Within LDA, a neutral As-on-P antisite defect in AlInPAs (P-4m2, no. 115) (32-atom host supercell, chemical potentials taken from the elemental phases) (remark: doubtful: it includes the strain energy of another functional's geometry) is found to have a ΔEf of 0.09 eV.
Within HSE06, a neutral Mo monovacancy in Mo2V (I4/mmm, no. 139) (27-atom supercell, Mo-rich conditions) (remark: doubtful: it includes the strain energy of another functional's geometry) is found to have a ΔEf of 4.55 eV.
Within r²SCAN+SOC, a neutral Ta vacancy (site 1 of 2) in HfTa4VC4 (P2/m) (30-atom cell, from the pure elements) (remark: doubtful: it includes the strain energy of another functional's geometry) is found to have a ΔEf of 5.56 eV.
Within r²SCAN, a neutral Nb monovacancy in NbTa3Li4O12 (R3, no. 146) (Nb-rich growth conditions) is found to have a ΔEf of 14.62 eV.
Within PBEsol, a neutral S monovacancy (site 2 of 4) in a sheet of PtSn2S4Se2 (27-atom host supercell, chemical potentials taken from the elemental phases) is found to have a ΔEf of 2.07 eV.
Within BEEF-vdW, a neutral Au monovacancy in Zn6Au3La2 (P31m, no. 157) (33-atom host supercell, chemical potentials taken from the elemental phases) (remark: doubtful: it includes the strain energy of another functional's geometry) is found to have a ΔEf of 1.15 eV.
A neutral Zn vacancy in ZrMoZn4 (F-43m) (24-atom cell, from the pure elements) was studied in LDA (remark: doubtful: it includes the strain energy of another functional's geometry), where its ΔEf equals 2.23 eV.
A neutral Al-on-Ti antisite defect (next to 4 Al, 6 Nb and 4 Ti) in Al2Nb2Ti3 (R-3m, no. 166) (28-atom host supercell, chemical potentials taken from the elemental phases) was studied in PBEsol, where its ΔEf equals -0.37 eV.
Within r²SCAN, a neutral S vacancy in BaB2S4 (Cc) (site 4a at 0.48 0.14 0.4, S-rich) is found to have a ΔEf of 2.25 eV.
Within r²SCAN+D3(BJ)-ATM, a neutral O vacancy (site 2 of 4) in Cd2BiAsO6 (Cmc21) (40-atom cell, from the pure elements) is found to have a ΔEf of 2.37 eV.
Within SevenNet-l3i5 (machine-learned potential), a neutral Ga interstitial in Ga9Fe2La (P6/mmm, no. 191) (24-atom host supercell, chemical potentials taken from the elemental phases) is found to have a ΔEf of 0.97 eV.
Within SCAN, a neutral Ru monovacancy in Ru2MoNb3 (P4/mmm, no. 123) (24-atom host supercell, chemical potentials taken from the elemental phases) (remark: doubtful: it includes the strain energy of another functional's geometry) is found to have a ΔEf of 1.68 eV.